Simulation summary

HSEsol predicts that tetragonal NaMgSb in No. 129 has a calculated minimum vertical gap between the valence and conduction bands of 1.71 eV, a calculated band gap with SOC of 1.36 eV, a ρ of 3.48 g/cc and an energy above the convex hull of competing phases of -119 meV/atom.
PET-OMat-S (machine-learned potential) predicts that cubic HfAuCu₄ in No. 216 (biaxially strained by -1% in the (001) plane) has an atomic volume of 14 A^3/atom.
r2SCAN+SOC gives orthorhombic Zn₂NF in No. 33 a r2SCAN band gap with spin-orbit coupling of 2.03 eV. As measured, Zn2NF (phase not stated) has a band gap of 2.8 eV.
r2SCAN+rVV10 predicts that rhombohedral CrZr₃S₈ in No. 166 (T/K = 600) has a cubic-to-harmonic force ratio in percent at classical thermal displacements of 27, a percentage of the inverse lifetime of heat-carrying phonons due to four-phonon collisions of 15 and a percent of lattice heat conduction due to interband phonon tunneling of 9.
r²SCAN predicts that orthorhombic V₂Fe₃Al₃ in No. 71 has a resistivity × MFP, worst axis of 124 ×10⁻¹⁶ Ω m².
r²SCAN gives hexagonal BaPt₃Ag₂ in No. 191 an unscreened Drude plasma energy of 4.01 eV, a lowest of the three principal unscreened plasma energies of 3.63 eV, a lowest plasmon energy ħω_pl of 20.32 eV, a localised surface plasmon Q factor (−ε_1/ε_2) for 633 nm light of 0.02, a fraction of incident sunlight absorbed by an opaque specimen of 44 % and a fraction of daylight transmitted by a 10-nm-thick film of 21 %.
r2SCAN shifted to the HSE06 gap predicts that Cd2SnSiP4 in I-4 has a RI at 589 nm (polarization ⊥ c) of 3.65 and a refractive index n in the crystallographic c direction at λ = 589 nm of 3.68.
DD-RSH-CAM predicts that P on Ga's site in chalcopyrite Ga2AsP in I-42d has a double donor level (+/2+) above E_v of 0.91 eV, a double donor level (+/2+) below E_c of 1.22 eV, a donor level (0/+) above E_v of 1.09 eV, a donor level (0/+) below E_c of 1.04 eV, an acceptor level (−/0) above E_v of 1.82 eV and an acceptor level (−/0) below E_c of 0.31 eV.
r²SCAN gives C15 TaCo₂ in No. 227 (T/K = 300) a cubic-to-harmonic force ratio in percent at classical thermal displacements of 11, a percentage of the inverse lifetime of heat-carrying phonons due to four-phonon collisions of 5 and a percent of lattice heat conduction due to interband phonon tunneling of 2.
r²SCAN predicts that orthorhombic Ca₅Rh₂Au₂ in No. 64 has a 450 nm reflectance of 47 %, a 550 nm reflectance of 47 %, a 633 nm reflectance of 52 % and a 650 nm reflectance of 52 %.
r2SCAN+U gives cubic SrNpF₆ in No. 225 an abs(m_spin) on Np (SOC) of 2.46 μB and a total spin magnetic moment with spin-orbit coupling of 2.88 μB per formula unit.
HSE gives orthorhombic ordered Ga₀.₇₅Al₀.₂₅P₀.₅Sb₀.₅ in No. 35 (under uniaxial strain of +3% in the [001] direction) a minimum optical phonon frequency ω_min at the Γ point (imaginary modes negative) of 72.87 cm^-1.
r²SCAN predicts that YRhPdSi2 in I-4m2 has a density of states at the Fermi level of 0.54 per eV per atom.
r²SCAN gives cubic IrPtGe in No. 216 a real part of the dielectric function at 633 nm of -5.0 and an imaginary permittivity ε″ at 633 nm of 20.
r2SCAN with the coupling to phonons predicts that Pd4S in P-421c has a r2SCAN electronic specific heat coefficient γ, including any spin-orbit correction of 7.71 mJ/(mol K²).
r²SCAN gives Ca5Ge3F in I4/mcm a maximum local magnetic moment of 0.09 μB, a J_s of 0.05 T, an absolute value of the spin polarization at E_F of 39 % and an energy advantage of parallel spin alignment over the best alternative arrangement of 8 meV per magnetic atom.